Calculated properties

formula	space group	method	Fröhlich polaron coupling constant α<sub>e</sub> of conduction-band electrons	Fröhlich polaron binding energy for electrons [meV]	average LO phonon energy [meV]	optical dielectric constant entering the Fröhlich polaron model	ε<sub>static</sub> (polaron model input)
ZnGeF<sub>6</sub> (zinc hexafluorogermanate)	R-3, no. 148	DFT (r2SCAN)	3.41	187.1	52	2.23	6.0